DFT results

formula	space group	functional	volume of the unit cell (hexagonal axes) [Å³]	number of atoms in the cell
LaNiO3	#167	MACE-MPA-0 (machine-learned potential)	356.3	30